Calculated properties

| Crystal | Symmetry | Method | Result |
|---|---|---|---|
| Sr2PbO4 (strontium orthoplumbate) | I4/mmm | DFT (r2SCAN) | volume of the unit cell 228.3 Å³; number of atoms in the cell 14 |
| Mn6MgGe6 | P6/mmm | DFT (r2SCAN) | volume of the unit cell 185.8 Å³; number of atoms in the cell 13 |
| α-beryllium monoxide | - | DFT (r2SCAN) | volume of the unit cell (Z = 2) 27.40 Å³; volume per atom 6.850 Å³ |
| Sr4CdS5 | I4/m | DFT (PBEsol) | volume of the unit cell (20 atoms) 506.4 Å³ |
| ZrSiS (zirconium silicon sulfide) | P4/nmm | r2SCAN, at 300 K with vibrations | volume of the unit cell 103.6 Å³; number of atoms in the cell 6; volume per atom 17.27 Å³ |
| orthorhombic palladium disulfide | Pbca | optB88-vdW | volume of the unit cell 236.0 Å³; number of atoms in the cell 12 |
| RuPdGe | P4/nmm | DFT (PBE) | volume of the unit cell (Z = 2) 93.89 Å³ |
| Zr5O2 | C2/c | DFT (r2SCAN) | volume of the unit cell (Z = 4) 478.8 Å³; volume per atom 17.10 Å³ |
| HgMgS2 | P4/mmm | DFT (PBEsol) | volume of the unit cell (4 atoms) 76.81 Å³; volume per atom 19.20 Å³ |
| wurtzite cadmium(II) selenide | P6_3mc | RPBE | volume of the unit cell 124.6 Å³; number of atoms in the cell 4 |
| PtAl3 | C2/m | PET-OMat-S (machine-learned potential) | volume of the unit cell (Z = 2) 124.5 Å³ |
| SnGd2S5 | Pbam | DFT (PBE) | volume of the unit cell (16 atoms) 343.4 Å³; volume per atom 21.46 Å³ |
| BaCuSi | P-6m2 | DFT (r2SCAN) | volume of the unit cell (Z = 1) 75.32 Å³; volume per atom 25.11 Å³ |
| VRu2WC4 | Pmm2 | DFT (r2SCAN) | volume of the unit cell 77.48 Å³; number of atoms in the cell 8 |
| GaInS3 | R3c | SevenNet-l3i5+D3(BJ) (machine-learned potential) | volume of the unit cell (hexagonal axes) 608.9 Å³; number of atoms in the cell 30 |
| InCu6Ca12 | Im-3 | DFT (r2SCAN) | volume of the unit cell 1086 Å³; number of formula units Z 2 |
| MgCdTe2 | P-4m2 | HSEsol | volume of the unit cell 134.5 Å³; number of formula units Z 1 |
| Pt2Ta8C7 | P-3m1 | DFT (PBEsol) | volume of the unit cell (Z = 1) 203.5 Å³ |
| TaPd2 | I4/mmm | DFT (PBEsol) | volume of the unit cell 93.17 Å³; number of atoms in the cell 6 |
| Al2Cu2WCr | P4mm | BEEF-vdW | volume of the unit cell 81.81 Å³; number of atoms in the cell 6 |
| Ni4BPb | P4/mmm | DFT-LDA | volume of the unit cell (6 atoms) 73.95 Å³ |
| Ga6NiCa | P4/mmm | optPBE-vdW | volume of the unit cell (Z = 1) 148.9 Å³ |
| FePt4 | C2/m | PET-OMat-S (machine-learned potential) | volume of the unit cell (10 atoms) 150.1 Å³ |
| HfMgY2Sb2 | P-4m2 | DFT (r2SCAN) | volume of the unit cell (Z = 1) 149.7 Å³ |